* (100) Cs₂GaAsS surface in #12: r2SCAN+rVV10 (remark: about 0.8 eV less on a face of like energy) surface semilocal ionisation energy 2.56 eV, surface semilocal electron affinity 0.41 eV
* (110) Sc₂MoO₆ surface in #136: DFT (r2SCAN) surface semilocal ionisation energy 7.26 eV, surface semilocal electron affinity 5.13 eV